Calculated properties

Formula  Symmetry  Case  Method  Remark  Computed band-gap energy [eV]  observed
RbAuPo  No. 63  -  DFT-HSE06  -  2.04  -
Ag2HgGeTe4  I-42m  -  DFT-HSE06  -  0.21  -
Zr₂Zn₃Si  No. 25  on the lattice of Zr2Zn3Ga  HSE12s  -  0.00  -
K₂U₂TiTe₆  No. 12  -  DFT-HSE06  -  0.44  -
ordered Cs₀.₅K₀.₅I  No. 227  -  DFT-HSE06  -  4.94  -
Na₂LiWO₃H₃  No. 146  -  DSH  -  6.31  -
Ba2AlAtO6  Fm-3m  -  DFT-HSE06  -  3.63  -
CsInSe₂  No. 15  -  r2SCAN+D3(BJ)-ATM  -  2.52  CsInSe2 (phase not stated): band gap 2.81 eV
In₂B₃P₂Sb₃  No. 160  -  DFT-HSE06  -  0.00  -
BaMgHgCl₆  No. 149  -  DFT-HSE06  -  4.24  -
PrBiO₂Cl₂  No. 99  -  DFT-HSE06  4f levels left out  3.59  -
NiMn₂S₄  No. 12  -  DFT-r2SCAN  -  0.00  -
ScMo₃B₈  No. 191  -  DFT-r2SCAN  -  0.00  -
BaYAgTe₃  No. 12  -  DFT-HSE06  -  1.18  -
LaBN2  R-3c  -  DFT-HSE06  -  3.09  -
hexagonal perovskite Ba₅Ta₄O₁₅  -  -  DFT-r2SCAN  -  3.62  optical gap 3.97 eV (hexagonal layered perovskite, powder, 298 K, UV-vis diffuse reflectance)
Sr₂CdBi₂  No. 36  -  GW (G0W0 from r2SCAN)  -  0.50  -
RbCr₃Te₅  No. 12  -  r2SCAN+rVV10  -  0.19  -
BaTiIr  No. 129  -  DFT-r2SCAN  -  0.00  -
Ta₃Ti₂W₃  No. 71  -  DFT-HSE06  -  0.00  -
K₂PtNp₃O₁₂  No. 166  -  DFT-r2SCAN  -  1.37  -
YP  Pm-3m  -  DFT-HSE06  -  0.00  YP (Fm-3m): band gap 1.0 eV
Pd(SO₄)₂·2H₂O  No. 14  -  DFT-HSE06  -  3.01  -
ferroelectric lithium tantalate  -  on the r2SCAN structure  B3LYP  -  5.73  band gap 4.7 eV